- plutonium antimonide Pu3Sb in Pm-3m, no. 221: r2SCAN+rVV10 magnetisation 2.04 T, spin polarisation at Fermi level 86 %
- cesium chromium sulfide Cs3CrS3 in Cmce, no. 64: r2SCAN+rVV10 magnetisation 0.15 T
- Co14NiIr intermetallic in P4/mmm, no. 123: DFT (r2SCAN) magnetisation 1.82 T, spin polarisation at Fermi level -61 %
- CoNi intermetallic in C2/m, no. 12: DFT (r2SCAN) magnetisation 1.42 T, spin polarisation at Fermi level -69 % [experimental value: Co0.5Ni0.5 (alloy, Fm-3m): saturation moment per atom 1.14 μB]
- TiVCo in Cmcm: DFT (r2SCAN) magnetisation 0.24 T, spin polarisation at Fermi level 46 %
- thallium mercury neptunium bromide Tl2HgNpBr6 in R3, no. 146: r2SCAN+U magnetisation 0.082 T
- AgPdIrO6 in P-31c: DFT (r2SCAN) magnetisation 0.21 T, spin polarisation at Fermi level 41 %
- Sr3CaIrO6 in R-3c: DFT (r2SCAN) magnetisation 0.074 T
- CrNi6In in P4/mmm: DFT (r2SCAN) magnetisation 0.17 T, spin polarisation at Fermi level 80 %
- europium magnesium tungsten oxide Eu2MgWO6 in I4/m, no. 87: DFT (r2SCAN) magnetisation 1.34 T
- BaUTaO6 in P-31c: r2SCAN+U magnetisation 0.076 T
- Na3UI2Cl6 in C2/m: r2SCAN+U magnetisation 0.030 T
- Cr7Te8 in C2/m: DFT (r2SCAN) magnetisation 0.83 T, spin polarisation at Fermi level 100 %
- potassium lithium plutonium oxide KLiPuO3 in P2_1/m, no. 11: r2SCAN+U magnetisation 0.49 T
- CrNi7 intermetallic in P4/mmm, no. 123: DFT (r2SCAN) magnetisation 0.12 T, spin polarisation at Fermi level -76 %
- CeAsOSe2 in P2_1/m, no. 11: DFT (r2SCAN) magnetisation 0.086 T, spin polarisation at Fermi level 89 %